crystal, symmetry, functional, wavenumber of the highest-lying longitudinal polar phonon [cm^-1]
Mg2MoO4, P4_122, r²SCAN+U and HSE06, 754
BaZnOS, Cmcm, r2SCAN meta-GGA, 634
Sr2YNi2AlO7, Ima2, r²SCAN+U and HSE06, 889
LaTiTaO6, C2, r2SCAN meta-GGA, 794
stannite CuZn2GaSe4, I-42m, r2SCAN meta-GGA, 260
PtP2O6, Pmna, r2SCAN meta-GGA, 1285
Al2S3, I4_1/amd, r2SCAN meta-GGA, 508
Cs2KMnF6, I4/mmm, r²SCAN+U and HSE06, 597
MnSiF6, R-3, r²SCAN+U and HSE06, 846
InSbS4, Imma, r2SCAN meta-GGA, 347
Li8PtO6, R-3, r2SCAN meta-GGA, 770
ErSF, P4/nmm, r2SCAN meta-GGA, 433
monoclinic GeAs, C2/m, r²SCAN and r²SCAN+rVV10, 302
La2MgNiO6, C2/m, r²SCAN+U, 703
KPO2NH, R-3, r2SCAN meta-GGA, 3326
Tl2Au4S3, Pmmn, r2SCAN meta-GGA, 364